Calculated properties

With r2SCAN+rVV10, we obtain for Fr₃PtH₅ [P4/mbm, #127] a shortest Pt–H distance of 1.65 Å and a shortest Fr–H distance of 2.98 Å. With r2SCAN+rVV10, we obtain for Rb₂PdI₂Cl₄ [I4/mmm, #139] an average electron effective mass of 0.18 m₀. Calculations on La₄Ni₂C₅ [Pmm2, #25] with DFT-r2SCAN yield an absorption cross section per unit volume of a small sphere in water from 400 to 700 nm of 17 μm²/μm³ and an absorption cross section per unit volume of a small sphere in water from 700 to 1350 nm of 5.4 μm²/μm³. Calculations on AcMgGeBr [R3̄m, #166] with r2SCAN+rVV10 yield a calculated minimum direct energy gap of 1.30 eV and a calculated band gap with SOC of 1.09 eV. With DFT-r2SCAN, we obtain for double perovskite LiLa₂ReO₆ an rms displacement of Li along the a axis at 298 K of 0.131 Å, a root mean square displacement (RMSD) of Li along the crystallographic b axis at 298 K of 0.128 Å, an rms displacement of Li along c at 298 K of 0.114 Å, an rms displacement of La along the a axis at 298 K of 0.085 Å, a root mean square displacement (RMSD) of La along the crystallographic b axis at 298 K of 0.084 Å and an rms displacement of La along c at 298 K of 0.079 Å. Calculations on a H interstitial defect (Hᵢ) in triclinic CaSi₂O₅ with DFT-HSE06 yield a (+1/-1) transition level above the valence band of 4.51 eV and a (+1/-1) transition level below the conduction band of 2.43 eV. With BLYP, we obtain for MgIrGa [I4mm] (+2% biaxial strain in the (001) plane) a frequency of the lowest Γ-point optical mode (negative values denote imaginary frequencies) of 130.8 cm⁻¹. Calculations on Ba2NiPoO6 [C2/m] with r2SCAN+U yield a paramagnetic Curie–Weiss temperature of -116 K. With DFT-HSE06, we obtain for SrPb₂CrCl₈ [P2/m, #10] a calculated minimum direct energy gap of 3.06 eV and a calculated band gap with SOC of 3.03 eV. Calculations on a film of Ti₃Hf on a-HfO₂ with r2SCAN with HSE06 band edges (remark: a learned potential made the glass; doubtful) yield a hole Schottky barrier of 4.382 eV. With vdW-DF3-opt1, we obtain for Ba₂MgAgAu₄Zn₄ [C2/m, #12] a DOS near E_F (about ±0.4 eV) of 0.434 states/eV per atom. With strained cells' levels (r2SCAN, without spin-orbit coupling), we obtain for Ba₃Sn₂ [P4₃2₁2, #96] a DP constant for holes of 2.1 eV. Calculations on Fr₂Cd₂S₃ [C2/m, #12] with r2SCAN+rVV10 yield a calculated minimum direct energy gap of 1.66 eV, a calculated band gap with SOC of 1.64 eV and a calculated lowest direct bandgap including spin-orbit interaction of 1.64 eV. Calculations on an alpha-quartz beryllium fluoride(112̄1) slab [P3₁21, #152] with r2SCAN+rVV10 yield a surface formation energy of 1.00 J/m^2. Calculations on Pm-3m NbIr3(100) on P6/mmm TiB2(0001), fit 4 with r2SCAN+rVV10 yield an ideal work of separation (W_sep) of 6.80 J/m^2, a shortest interatomic distance across the interface of 2.53 Å and a work function difference (NbIr₃ minus TiB₂) of 0.140 eV. With DFT-r2SCAN, we obtain for Sr₅Ga₂Sn₅ [C2/m, #12] an absorption cross section per unit volume of a small sphere in water from 400 to 700 nm of 18 μm²/μm³ and an absorption cross section per unit volume of a small sphere in water from 700 to 1350 nm of 7.7 μm²/μm³. With DFT-r2SCAN, we obtain for Ca₈In₂Si [Immm, #71] a Si local moment of -0.04 Bohr magnetons. Calculations on O on the S site (OS) in 1T-tin(IV) sulfide (in the growth that favours it most) with r2SCAN+rVV10 with HSE06 band edges (remark: further charges may be stable) yield a defect formation energy at the valence band maximum (q = +2) of 0.59 eV and a defect formation energy at the valence band maximum (q = 0) of 0.70 eV. Calculations on TlMgAlCl6 [P312] with DFT-HSE06 yield a calculated minimum direct band gap of 5.628 eV, a G_H of 9.25 GPa, a Young's modulus (Voigt–Reuss–Hill average) of 24.19 GPa, an elastic stiffness constant C11 of 46.50 GPa, an elastic stiffness constant C12 of 19.23 GPa and an elastic stiffness constant C13 of 12.23 GPa. With DFT-HSE06, we obtain for MoTeS [P-3m1] a calculated VBM–CBM gap of 0.60 eV. With r2SCAN+rVV10, we obtain for CuSn₂Sb₃ [Cm, #8] a ρ of 6.70 g cm⁻³, an energy above the convex hull of competing phases of 93 meV per atom, a cohesive energy of the solid of 3.16 eV/atom and a N(E_F) of 0.38 per eV per atom. With r2SCAN+rVV10, we obtain for MgF₂ (101) with a FeF₂ (101) overlayer an ideal work of separation (W_sep) of 1.72 J/m^2, a shortest interatomic distance across the interface of 1.99 Å and an interfacial dipole of 0.0660 eV. With MS2, we obtain for PrAlO₃ (praseodymium aluminate) [R3̄c, #167] a bulk modulus K of 206 GPa. Calculations on a neutral vacancy on the Pb sublattice (VPb) in beta-lead monoxide [Pbcm, #57] (Pb-rich) with r2SCAN+rVV10 yield a total moment difference (final − initial) of 0.0 Bohr magnetons. With DFT-HSE06, we obtain for SrCaNCl [P6₃mc, #186] a calculated VBM–CBM gap of 3.35 eV. With r2SCAN+rVV10, we obtain for Ag2InAlTe4 [I-4] a bulk modulus K of 47 GPa. Calculations on Mg on the Li site (MgLi) in β-trilithium phosphate (site 2a at 0 0.16 0, in the growth that favours it most) with r2SCAN with HSE06 band edges yield a midgap formation energy of 0.39 eV. With DFT-r2SCAN, we obtain for WCoNi₂ [Cmcm, #63] a D(E_F) with spin-orbit interaction of 0.50 per eV per atom and an E_coh with spin-orbit coupling of 5.31 eV/atom. Calculations on ZnBeS2 [Cm] with DFT-r2SCAN yield a dω_max/dP of 8.0 cm-1/GPa, a −d ln ω_max/d ln V of 1.24, a minimum phonon Gruneisen parameter with a low-frequency cutoff of 50 cm-1 of -0.7 and a bulk modulus (K) of 87 GPa. Calculations on ErRuGa₃ [Pm3̄m, #221] with DFT-r2SCAN yield a reflectivity (450 nm) of 50 %, a reflectivity (550 nm) of 54 %, a reflectivity (633 nm) of 57 % and a reflectivity (650 nm) of 57 %. Calculations on CaAl₂O₄ (monocalcium aluminate) [P6₃, #173] with DFT-r2SCAN yield an rms displacement of Ca along c at 298 K of 0.092 Å, a u_rms of Ca perpendicular to c at 298 K of 0.098 Å, an rms displacement of Al along c at 298 K of 0.079 Å, a u_rms of Al perpendicular to c at 298 K of 0.071 Å, an rms displacement of O along c at 298 K of 0.105 Å and a u_rms of O perpendicular to c at 298 K of 0.093 Å. Calculations on Mg₂AuGa₈ [P4/mmm, #123] with DFT-r2SCAN yield a D(E_F) with spin-orbit interaction of 0.39 per eV per atom.